Within DFT (r2SCAN), CeCu₂Si₂ (#139) is found to have a mean Bader effective charge QB of Ce of 1.49 e, a mean Bader effective charge QB of Cu of -0.28 e and a mean Bader effective charge QB of Si of -0.47 e. Sm₃Os₄Ge₁₃ (#223) was studied in DFT (r2SCAN), where its mean Bader effective charge QB of Sm equals 1.62 e, its mean Bader effective charge QB of Os equals -0.96 e and its mean Bader effective charge QB of Ge equals -0.08 e. LaCo₂BP (#107) was studied in DFT (r2SCAN), where its mean Bader effective charge QB of La equals 1.51 e, its mean Bader effective charge QB of Co equals -0.05 e, its mean Bader effective charge QB of B equals -0.53 e and its mean Bader effective charge QB of P equals -0.89 e. C₁₇H₁₇N₃O₄ (#1) was studied in r2SCAN+rVV10, where its mean Bader effective charge QB of C equals 0.26 e, its mean Bader effective charge QB of H equals 0.20 e, its mean Bader effective charge QB of O equals -1.26 e and its mean Bader effective charge QB of N equals -0.89 e.